Calculated properties

| formula | space group | system | functional | remark | result |
|---|---|---|---|---|---|
| monoclinic Al2La4O9 | P21/c, No. 14 | La on the Al site (La(Al)), site 4e at 0.15 0.19 0.62, in the growth that favours it most | r²SCAN with HSE06 band edges | - | formation energy with Fermi level at valence band top (charge +2) 0.06 eV; formation energy with Fermi level at valence band top (charge +1) 0.87 eV; formation energy with Fermi level at valence band top (charge 0) 1.93 eV; formation energy with Fermi level at valence band top (charge -1) 6.89 eV; formation energy with Fermi level at valence band top (charge -2) 12.30 eV; formation energy with Fermi level at valence band top (charge -3) 17.85 eV |
| Mg2(BO3)F | Pnma | O on F's site, in the growth that favours it most | r²SCAN with HSE06 band edges | further charges may be stable | formation energy with Fermi level at valence band top (charge 0) 0.90 eV; formation energy with Fermi level at valence band top (charge -1) 3.06 eV |
| orthorhombic RhBiO3 | Pnma, No. 62 | Bi vacancy (V(Bi)), in the growth that favours it most | r²SCAN with HSE06 band edges | further charges may be stable | formation energy with Fermi level at valence band top (charge -2) 4.71 eV; formation energy with Fermi level at valence band top (charge -3) 4.80 eV |
| monoclinic CaTe2O5 | P21/c, No. 14 | Ca on the Te site (Ca(Te)), site 4e at 0.35 0.14 0.49, in the growth that favours it most | r²SCAN with HSE06 band edges | further charges may be stable | formation energy with Fermi level at valence band top (charge 0) 2.74 eV; formation energy with Fermi level at valence band top (charge -1) 4.54 eV; formation energy with Fermi level at valence band top (charge -2) 6.57 eV |
| monoclinic Zn3SeS2 | Cc, No. 9 | native S interstitial (S(i)), in the growth that favours it most | r²SCAN with HSE06 band edges | - | formation energy with Fermi level at valence band top (charge +1) 2.05 eV; formation energy with Fermi level at valence band top (charge 0) 2.70 eV; formation energy with Fermi level at valence band top (charge -2) 8.49 eV |
| trigonal ZnMg2P2 | P3m1, No. 156 | Mg vacancy (V(Mg)), site 1b at 1/3 2/3 0.36, in the growth that favours it most | r²SCAN with HSE06 band edges | further charges may be stable | formation energy with Fermi level at valence band top (charge +2) 1.85 eV; formation energy with Fermi level at valence band top (charge +1) 2.50 eV; formation energy with Fermi level at valence band top (charge -2) 2.21 eV |
| tetragonal GaMg2AgS4 | I-42m, No. 121 | Li substitutional on Mg (Li(Mg)), in the growth that favours it most | r²SCAN with HSE06 band edges | further charges may be stable | formation energy with Fermi level at valence band top (charge +1) 1.17 eV; formation energy with Fermi level at valence band top (charge 0) 0.93 eV; formation energy with Fermi level at valence band top (charge -1) 1.78 eV |
| AgCuGa2Te2Se2 | C2 | Te on Se's site, in the growth that favours it most | r²SCAN+rVV10 with HSE06 band edges | - | formation energy with Fermi level at valence band top (charge 0) -0.07 eV |
| tetragonal Ag6SiO8Se | I41/amd, No. 141 | O vacancy (V(O)), site 16h at 0 0.06 0.43, in equilibrium with the phases into which the crystal would decompose | r²SCAN with HSE06 band edges | further charges may be stable | formation energy with Fermi level at valence band top (charge 0) 0.19 eV |
| triclinic AuSeO3Cl | P-1, No. 2 | N substitutional on O (N(O)), site 2i at 0.09 0.0 0.68, in equilibrium with the phases into which the crystal would decompose | r²SCAN+rVV10 with HSE06 band edges | - | formation energy with Fermi level at valence band top (charge +1) 3.93 eV; formation energy with Fermi level at valence band top (charge 0) 4.01 eV; formation energy with Fermi level at valence band top (charge -1) 6.18 eV |
| triclinic Lu2Ge2O7 | P-1, No. 2 | Ge vacancy (V(Ge)), site 2i at 0.3 0.33 0.73, in the growth that favours it most | r²SCAN with HSE06 band edges | further charges may be stable | formation energy with Fermi level at valence band top (charge -2) 10.68 eV; formation energy with Fermi level at valence band top (charge -3) 13.53 eV; formation energy with Fermi level at valence band top (charge -4) 16.39 eV |
| wurtzite BeSe | - | Br substitutional on Se (Br(Se)), in the growth that favours it most | r²SCAN with HSE06 band edges | - | formation energy with Fermi level at valence band top (charge +1) -0.70 eV; formation energy with Fermi level at valence band top (charge 0) 2.74 eV; formation energy with Fermi level at valence band top (charge -1) 5.41 eV |
| monoclinic GeAs2O4 | P21/c, No. 14 | O vacancy (V(O)), site 4e at 0.46 0.11 0.75, in the growth that favours it most | r²SCAN with HSE06 band edges | further charges may be stable | formation energy with Fermi level at valence band top (charge +2) -0.91 eV; formation energy with Fermi level at valence band top (charge +1) 0.37 eV; formation energy with Fermi level at valence band top (charge 0) 0.98 eV |
| rhombohedral U3CdNa4N8 | R-3m, No. 166 | U vacancy (V(U)), in equilibrium with the phases into which the crystal would decompose | r²SCAN with HSE06 band edges | - | formation energy with Fermi level at valence band top (charge +2) 1.44 eV; formation energy with Fermi level at valence band top (charge 0) 3.52 eV; formation energy with Fermi level at valence band top (charge -2) 6.75 eV; formation energy with Fermi level at valence band top (charge -6) 13.89 eV |
| Cu2ZnSiTeS3 | Cm | interstitial H, in the growth that favours it most | r²SCAN with HSE06 band edges | - | formation energy with Fermi level at valence band top (charge +1) 1.18 eV; formation energy with Fermi level at valence band top (charge -1) 2.34 eV |
| trirutile Ta2ZnO6 | - | native Zn interstitial (Zn(i)), in the growth that favours it most | r²SCAN with HSE06 band edges | further charges may be stable | formation energy with Fermi level at valence band top (charge +2) -4.96 eV |
| AgCuCdSiSe4 | I-4 | Sr on Ag's site, in the growth that favours it most | r²SCAN with HSE06 band edges | - | formation energy with Fermi level at valence band top (charge +1) 0.88 eV; formation energy with Fermi level at valence band top (charge 0) 2.23 eV |
| chalcopyrite CuInS2 | I-42d | Mg on In's site, in the growth that favours it most | r²SCAN with HSE06 band edges | - | formation energy with Fermi level at valence band top (charge 0) 0.84 eV; formation energy with Fermi level at valence band top (charge -1) 0.91 eV |
| cubic Na3OCl | Pm-3m, No. 221 | Ce substitutional on Na (Ce(Na)), in the growth that favours it most | r²SCAN with HSE06 band edges | further charges may be stable | formation energy with Fermi level at valence band top (charge +3) -3.56 eV; formation energy with Fermi level at valence band top (charge +2) -2.69 eV; formation energy with Fermi level at valence band top (charge +1) 0.71 eV |
| hexagonal Sc2O2S | P63/mmc, No. 194 | Ni substitutional on Sc (Ni(Sc)), in the growth that favours it most | r²SCAN with HSE06 band edges | - | formation energy with Fermi level at valence band top (charge +1) 3.00 eV; formation energy with Fermi level at valence band top (charge 0) 2.99 eV; formation energy with Fermi level at valence band top (charge -1) 3.32 eV; formation energy with Fermi level at valence band top (charge -2) 6.01 eV; formation energy with Fermi level at valence band top (charge -3) 9.37 eV |
| Ba4MgSi2N6 | Fddd | Si vacancy, in the growth that favours it most | r²SCAN with HSE06 band edges | - | formation energy with Fermi level at valence band top (charge +2) 0.91 eV; formation energy with Fermi level at valence band top (charge +1) 2.62 eV; formation energy with Fermi level at valence band top (charge 0) 4.44 eV; formation energy with Fermi level at valence band top (charge -1) 6.25 eV; formation energy with Fermi level at valence band top (charge -3) 10.08 eV; formation energy with Fermi level at valence band top (charge -4) 12.27 eV |
| Y2(CN2)3 | C2/m | N vacancy, site 4i at 0.31 0 0.67, in equilibrium with the phases into which the crystal would decompose | r²SCAN with HSE06 band edges | further charges may be stable | formation energy with Fermi level at valence band top (charge +1) -0.29 eV |
| monoclinic CuLiCO3 | P21/c, No. 14 | native Li interstitial (Li(i)), in the growth that favours it most | r²SCAN with HSE06 band edges | further charges may be stable | formation energy with Fermi level at valence band top (charge +1) 0.72 eV |
| trigonal AlZnAgF6 | P-31c, No. 163 | Sr substitutional on Ag (Sr(Ag)), in the growth that favours it most | r²SCAN with HSE06 band edges | further charges may be stable | formation energy with Fermi level at valence band top (charge +1) -1.24 eV |